Compound, Space group, Method, Hyperbolic window width [eV], Mean imaginary dielectric constant ε₂ due to interband transitions at wavelengths of 800 to 2500 nm
monoclinic Mg2Pt4Zn3, C2/m, DFT (r2SCAN), 0.00, 34
orthorhombic Ca2GaSi3, Fmmm, DFT (r2SCAN), 0.00, 25
tetragonal TiNi5Ge, P4/mmm, DFT (r2SCAN), 0.00, 36
tetragonal LaYSn, I4/mmm, DFT (r2SCAN), 0.00, 19
trigonal Sr2NiZn6, P-3m1, DFT (r2SCAN), 0.00, 47
Sc3Ag3Au2, P-62m, DFT (r2SCAN), 0.00, 43
tetragonal Ir2AuGa2, P4/mbm, DFT (r2SCAN), 0.00, 37
Ca2Ag5Al4, Fmmm, DFT (r2SCAN), 0.00, 47